Simulation summary

We ran r²SCAN+rVV10 on a neutral vacant tantalum site in Cl9K2Ta3 in No. 12 (under Ta-rich conditions, 4i site with fractional coordinates 0.39, 0, 0.13) and found that its E_f is 3.6 eV.